Calculated properties

| Compound | Space group | Method | Result |
|---|---|---|---|
| KGaF4 | Cmcm | r²SCAN shifted to the HSE06 gap | refractive index for 589 nm light polarised parallel to the a-axis 1.41; refractive index for 589 nm light polarised parallel to the b-axis 1.42; c-axis refractive index at 589 nm 1.41 |
| I1 O8 Sc2 Tl1 | Cmmm, No. 65 | r²SCAN shifted to the HSE06 gap | refractive index for 589 nm light polarised parallel to the a-axis 2.14; refractive index for 589 nm light polarised parallel to the b-axis 1.97; c-axis refractive index at 589 nm 2.11 |
| Cs1 S4 Sm1 Ti1 | P2₁/m, No. 11 | r²SCAN+rVV10 shifted to the HSE06 gap | refractive index at 589 nm normal to the ab plane 2.35; refractive index for 589 nm light polarised parallel to the b-axis 2.40; refractive index for 589 nm light polarised parallel to the a-axis 2.49 |
| AcCmZr₂O₇ | Imma, No. 74 | r²SCAN shifted to the HSE06 gap | refractive index for 589 nm light polarised parallel to the a-axis 2.07; refractive index for 589 nm light polarised parallel to the b-axis 2.08; c-axis refractive index at 589 nm 2.07 |